First-principles data

* LiMnB4 in Immm: r2SCAN net moment 0.00 μB/formula unit
* Co-Ag-Cu compound CoAg2Cu in #25: PBE (remark: another spin order may be lower) net moment 1.61 μB/formula unit
* skutterudite YRu4P12: r²SCAN+rVV10 net moment 0.00 μB/formula unit
* yttrium manganese iron silicide (YMnFeSi2) in #22: r2SCAN (remark: another spin order may be lower) net moment 3.23 μB/formula unit
* C2 Ca2 Cl1 N1 in #11: r2SCAN net moment 0.00 μB/formula unit
* Rb2Pb3O7 in P31m: r²SCAN+rVV10 net moment 0.00 μB/formula unit
* As1 S3 Sc1 in #62: r2SCAN net moment 0.00 μB/formula unit
* As2 O6 Ra1 in #227: r2SCAN net moment 0.00 μB/formula unit